Calculated properties

At the r²SCAN+rVV10 level, glassy ZrO2–PbO–TiO2 (50 mol% ZrO2, 25 mol% PbO, 25 mol% TiO2) (remark: a learned potential made the glass) shows a vibrational entropy at 300 K of 2.60 k_B per atom and a zero-point energy per atom of 64.1 meV atom⁻¹.
At the r2SCAN level, orthorhombic ordered Mg0.5Zn0.5Ga2 in Pmmm shows an E_hull of 112 meV atom⁻¹, an energy of cohesion of 2.39 eV/atom, a density of states at the Fermi level of 0.34 per eV per atom, a bare Sommerfeld coefficient of 2.43 mJ/(mol K²) and a theoretical density of 5.84 g cm⁻³.
According to r²SCAN+rVV10, rhombohedral La2TeI2 in R-3m has a heat capacity Cv at 50 K of 72.5 J/(mol K), a heat capacity Cv at 100 K of 105.5 J/(mol K), a heat capacity Cv at 200 K of 119.5 J/(mol K), a heat capacity Cv at 298 K of 122.0 J/(mol K), a heat capacity Cv at 600 K of 124.0 J/(mol K) and a heat capacity Cv at 1000 K of 124.5 J/(mol K).
According to r2SCAN, rhombohedral W7Ta in R-3m has an E_hull of 5 meV atom⁻¹, an energy of cohesion of 8.02 eV/atom, a density of states at the Fermi level of 0.35 per eV per atom, a bare Sommerfeld coefficient of 6.48 mJ/(mol K²), a theoretical density of 18.93 g cm⁻³ and a heat of formation with spin-orbit effects included of -0.055 eV/atom.
At the r2SCAN level, tetragonal Ga4Rh2Mn in P4/mmm shows an E_hull of 25 meV atom⁻¹, an energy of cohesion of 4.15 eV/atom, a density of states at the Fermi level of 0.36 per eV per atom, a bare Sommerfeld coefficient of 6.02 mJ/(mol K²) and a theoretical density of 8.57 g cm⁻³.
According to r2SCAN, VFeCo2 in P4/mmm has an E_hull of 147 meV atom⁻¹, an energy of cohesion of 4.74 eV/atom, a density of states at the Fermi level of 0.75 per eV per atom, a bare Sommerfeld coefficient of 7.12 mJ/(mol K²) and a theoretical density of 8.28 g cm⁻³.
According to r²SCAN+rVV10, orthorhombic AuYSe2 in Pmn21 has a heat capacity Cv at 50 K of 47.6 J/(mol K), a heat capacity Cv at 100 K of 75.6 J/(mol K), a heat capacity Cv at 200 K of 92.4 J/(mol K), a heat capacity Cv at 298 K of 96.4 J/(mol K), a heat capacity Cv at 600 K of 98.8 J/(mol K) and a heat capacity Cv at 1000 K of 99.6 J/(mol K).
At the r2SCAN level, tetragonal ReMnMg2N4 in I-42m shows an E_hull of 71 meV atom⁻¹, an energy of cohesion of 4.80 eV/atom, a density of states at the Fermi level of 0.25 per eV per atom, a bare Sommerfeld coefficient of 4.64 mJ/(mol K²), a theoretical density of 5.67 g cm⁻³ and a heat of formation with spin-orbit effects included of -0.622 eV/atom.
At the r2SCAN level, monoclinic AlCu2Se2S in Cc shows an E_hull of 13 meV atom⁻¹, an energy of cohesion of 3.86 eV/atom, a density of states at the Fermi level of 0.55 per eV per atom, a bare Sommerfeld coefficient of 7.80 mJ/(mol K²) and a theoretical density of 4.74 g cm⁻³.
Experimentally, CuAl2 (I4/mcm) has a heat capacity of 73.56 J/(mol K) (290 to 373 K, mean over 17-100 C). According to r2SCAN, theta-CuAl2 in I4/mcm has a heat capacity Cv at 50 K of 12.0 J/(mol K), a heat capacity Cv at 100 K of 37.8 J/(mol K), a heat capacity Cv at 200 K of 61.2 J/(mol K), a heat capacity Cv at 298 K of 68.1 J/(mol K), a heat capacity Cv at 600 K of 73.2 J/(mol K) and a heat capacity Cv at 1000 K of 74.1 J/(mol K).
According to r2SCAN, LaCu3S3 in P-31m has a heat capacity Cv at 50 K of 58.8 J/(mol K), a heat capacity Cv at 100 K of 111.3 J/(mol K), a heat capacity Cv at 200 K of 151.9 J/(mol K), a heat capacity Cv at 298 K of 163.1 J/(mol K), a heat capacity Cv at 600 K of 171.5 J/(mol K) and a heat capacity Cv at 1000 K of 173.6 J/(mol K).
According to r²SCAN, harmonic, at constant volume, TiWFe4Al2 in P4/mmm has a r²SCAN-calculated harmonic lattice heat capacity Cv at 298 K of 171.2 J/(mol K).
At the r2SCAN level, orthorhombic Rh5RuY6 in Cmmm shows an E_hull of 0.0 meV atom⁻¹, an energy of cohesion of 5.65 eV/atom, a density of states at the Fermi level of 0.39 per eV per atom, a bare Sommerfeld coefficient of 11.0 mJ/(mol K²) and a theoretical density of 8.01 g cm⁻³.
According to r2SCAN, orthorhombic BeCeH5 in Imm2 has an E_hull of 3 meV atom⁻¹, an energy of cohesion of 3.18 eV/atom, a density of states at the Fermi level of 0.07 per eV per atom, a bare Sommerfeld coefficient of 1.19 mJ/(mol K²) and a theoretical density of 4.47 g cm⁻³.
At the r2SCAN level, orthorhombic PtIrTi2 in Cmmm shows an E_hull of 40 meV atom⁻¹, an energy of cohesion of 6.48 eV/atom, a density of states at the Fermi level of 0.70 per eV per atom, a bare Sommerfeld coefficient of 6.60 mJ/(mol K²), a theoretical density of 13.27 g cm⁻³ and a heat of formation with spin-orbit effects included of -0.933 eV/atom.
At the PBEsol+DMFT level, monoclinic Al2Pt3Co in Cm shows a Sommerfeld coefficient γ of 14.778 mJ/(mol K²).